Calculated properties

HSE06 + SOC predicts that electrons in Bi4GeTe7 (P-3m1) has a Seebeck coefficient at 300 K and a carrier concentration of 1e+18 cm⁻³ of -71 uV/K, a Seebeck coefficient at 300 K and a carrier concentration of 1e+19 cm⁻³ of -100 uV/K and a Seebeck coefficient at 300 K and a carrier concentration of 1e+20 cm⁻³ of -57 uV/K.
HSE06 + SOC gives mobile holes (h⁺) in tetragonal Ta2Rh2GaSb (No. 122) a Seebeck coefficient at 300 K and a carrier concentration of 1e+18 cm⁻³ of 506 uV/K, a Seebeck coefficient at 300 K and a carrier concentration of 1e+19 cm⁻³ of 311 uV/K, a Seebeck coefficient at 300 K and a carrier concentration of 1e+20 cm⁻³ of 148 uV/K and a Seebeck coefficient at 300 K and a carrier concentration of 1e+21 cm⁻³ of 88 uV/K.
HSE06 + SOC predicts that mobile holes (h⁺) in rhombohedral Mo2Sb2O11 (No. 166) has a Seebeck coefficient at 300 K and a carrier concentration of 1e+18 cm⁻³ of 720 uV/K, a Seebeck coefficient at 300 K and a carrier concentration of 1e+19 cm⁻³ of 522 uV/K, a Seebeck coefficient at 300 K and a carrier concentration of 1e+20 cm⁻³ of 330 uV/K and a Seebeck coefficient at 300 K and a carrier concentration of 1e+21 cm⁻³ of 176 uV/K.
r²SCAN + SOC predicts that n-type carriers in tetragonal BaCa2BiAs (No. 99) has a Seebeck coefficient at 300 K and a carrier concentration of 1e+18 cm⁻³ of -338 uV/K, a Seebeck coefficient at 300 K and a carrier concentration of 1e+19 cm⁻³ of -171 uV/K, a Seebeck coefficient at 300 K and a carrier concentration of 1e+20 cm⁻³ of -86 uV/K and a Seebeck coefficient at 300 K and a carrier concentration of 1e+21 cm⁻³ of -47 uV/K.
r²SCAN + SOC gives holes in Rb2ZnI4 (P21/m) a Seebeck coefficient at 300 K and a carrier concentration of 1e+18 cm⁻³ of 534 uV/K, a Seebeck coefficient at 300 K and a carrier concentration of 1e+19 cm⁻³ of 338 uV/K, a Seebeck coefficient at 300 K and a carrier concentration of 1e+20 cm⁻³ of 162 uV/K and a Seebeck coefficient at 300 K and a carrier concentration of 1e+21 cm⁻³ of 60 uV/K.
HSE06 + SOC gives n-type carriers in rhombohedral LaScO3 (No. 167) a Seebeck coefficient at 300 K and a carrier concentration of 1e+18 cm⁻³ of -499 uV/K, a Seebeck coefficient at 300 K and a carrier concentration of 1e+19 cm⁻³ of -304 uV/K, a Seebeck coefficient at 300 K and a carrier concentration of 1e+20 cm⁻³ of -137 uV/K and a Seebeck coefficient at 300 K and a carrier concentration of 1e+21 cm⁻³ of -68 uV/K.
r²SCAN + SOC gives holes in C (Fd-3m) a Seebeck coefficient at 300 K and a carrier concentration of 1e+18 cm⁻³ of 525 uV/K, a Seebeck coefficient at 300 K and a carrier concentration of 1e+19 cm⁻³ of 328 uV/K, a Seebeck coefficient at 300 K and a carrier concentration of 1e+20 cm⁻³ of 146 uV/K and a Seebeck coefficient at 300 K and a carrier concentration of 1e+21 cm⁻³ of 38 uV/K.
r²SCAN + SOC predicts that mobile holes (h⁺) in triclinic PdSb2F12 (No. 2) (remark: The undoped crystal's own electrons and holes change the coefficient by 10 μV/K or more up to 10¹⁹ per cm³ at 600 K and up to 10²⁰ at 900 K, and the second set's often at heavier doping and lower temperature too. Those values, of which some even have their sign reversed, hang on the gap, and on giving electrons and holes the same relaxation time. r2SCAN usually makes a gap too narrow. HSE06 gives these bands a gap of 2.87 eV; The holes are so heavy that they may hop rather than move in bands, which the calculation assumes) has a Seebeck coefficient at 300 K and a carrier concentration of 1e+18 cm⁻³ of 790 uV/K, a Seebeck coefficient at 300 K and a carrier concentration of 1e+19 cm⁻³ of 592 uV/K, a Seebeck coefficient at 300 K and a carrier concentration of 1e+20 cm⁻³ of 393 uV/K and a Seebeck coefficient at 300 K and a carrier concentration of 1e+21 cm⁻³ of 188 uV/K.